Simulation summary

formula & space group & theory & result \\
\hline
RaPbTeO$_{6}$ & P312, no. 149 & DFT (r2SCAN) & EFG V$_{zz}$ (Ra) -23.7 ×10²¹ V/m²; EFG asymmetry parameter η at the Ra site 0.00; EFG V$_{zz}$ (Pb) 14.2 ×10²¹ V/m²; EFG asymmetry parameter η at the Pb site 0.00; EFG V$_{zz}$ (Te) 1.47 ×10²¹ V/m²; EFG asymmetry parameter η at the Te site 0.00 \\
Tl$_{2}$CeBr$_{2}$Cl$_{4}$ & C2/m, no. 12 & r2SCAN+rVV10 & EFG V$_{zz}$ (Tl) -3.44 ×10²¹ V/m²; EFG asymmetry parameter η at the Tl site 0.88; EFG V$_{zz}$ (Ce) -5.62 ×10²¹ V/m²; EFG asymmetry parameter η at the Ce site 0.77; EFG V$_{zz}$ (Br) 3.84 ×10²¹ V/m²; EFG asymmetry parameter η at the Br site 0.11 \\
VW3(PO4)6 & P1 & r2SCAN+U & EFG V$_{zz}$ (V) -7.45 ×10²¹ V/m²; EFG asymmetry parameter η at the V site 0.81; V NQCC (absolute value) 9.37 MHz; highest pure quadrupole resonance frequency of vanadium 1.87 MHz \\
calcium gold aluminum silicide Ca$_{2}$Au$_{3}$Al$_{4}$Si & P-4m2, no. 115 & DFT (r2SCAN) & EFG V$_{zz}$ (Ca) 1.55 ×10²¹ V/m²; EFG asymmetry parameter η at the Ca site 0.40; Ca NQCC (absolute value) 1.53 MHz; highest pure quadrupole resonance frequency of calcium 0.323 MHz; EFG V$_{zz}$ (Si) -4.05 ×10²¹ V/m²; EFG asymmetry parameter η at the Si site 0.00 \\
KSb2O4(PO4) & C2/c & DFT (r2SCAN) & EFG V$_{zz}$ (K) 2.52 ×10²¹ V/m²; EFG asymmetry parameter η at the K site 0.70; K NQCC (absolute value) 3.68 MHz; highest pure quadrupole resonance frequency of potassium 1.98 MHz; EFG V$_{zz}$ (P) 1.13 ×10²¹ V/m²; EFG asymmetry parameter η at the P site 0.95 \\
barium calcium telluride BaCaTe$_{2}$ & C2/m, no. 12 & r2SCAN+rVV10 & EFG V$_{zz}$ (Ba) -1.62 ×10²¹ V/m²; EFG asymmetry parameter η at the Ba site 0.32; Ba NQCC (absolute value) 9.27 MHz; highest pure quadrupole resonance frequency of barium 4.71 MHz; EFG V$_{zz}$ (Ca) 0.35 ×10²¹ V/m²; EFG asymmetry parameter η at the Ca site 0.79 \\
K2TlNbO4 & Fmm2 & DFT (r2SCAN) & EFG V$_{zz}$ (Nb) 1.57 ×10²¹ V/m²; EFG asymmetry parameter η at the Nb site 0.42; Nb NQCC (absolute value) 12.2 MHz; highest pure quadrupole resonance frequency of niobium 2.00 MHz \\
La3IrBiO & P21/m & r2SCAN+rVV10 & EFG V$_{zz}$ (Bi) 18.8 ×10²¹ V/m²; EFG asymmetry parameter η at the Bi site 0.34; Bi NQCC (absolute value) 192 MHz; highest pure quadrupole resonance frequency of bismuth 31.6 MHz; EFG V$_{zz}$ (O) -0.45 ×10²¹ V/m²; EFG asymmetry parameter η at the O site 0.60 \\
potassium zinc tin telluride KZnSnTe$_{3}$ & P2$_{1}$/m, no. 11 & r2SCAN+rVV10 & EFG V$_{zz}$ (K) -0.49 ×10²¹ V/m²; EFG asymmetry parameter η at the K site 0.95; K NQCC (absolute value) 0.711 MHz; highest pure quadrupole resonance frequency of potassium 0.406 MHz; EFG V$_{zz}$ (Zn) -0.98 ×10²¹ V/m²; EFG asymmetry parameter η at the Zn site 0.59 \\
intermetallic Zr$_{2}$Co$_{15}$Ni$_{2}$ & R-3m, no. 166 & DFT (r2SCAN) & EFG V$_{zz}$ (Zr) 4.46 ×10²¹ V/m²; EFG asymmetry parameter η at the Zr site 0.00; Zr NQCC (absolute value) 19.0 MHz; highest pure quadrupole resonance frequency of zirconium 5.69 MHz; EFG V$_{zz}$ (Ni) 0.99 ×10²¹ V/m²; EFG asymmetry parameter η at the Ni site 0.00 \\
hafnium tin phosphide Hf$_{6}$Sn$_{2}$P & P-62m, no. 189 & DFT (r2SCAN) & EFG V$_{zz}$ (Sn) 8.08 ×10²¹ V/m²; EFG asymmetry parameter η at the Sn site 0.00; EFG V$_{zz}$ (P) -2.46 ×10²¹ V/m²; EFG asymmetry parameter η at the P site 0.00 \\
Sr6PdAu2N & P21/c & DFT (r2SCAN) & EFG V$_{zz}$ (N) 1.00 ×10²¹ V/m²; EFG asymmetry parameter η at the N site 0.54; N NQCC (absolute value) 0.492 MHz; highest pure quadrupole resonance frequency of nitrogen 0.436 MHz \\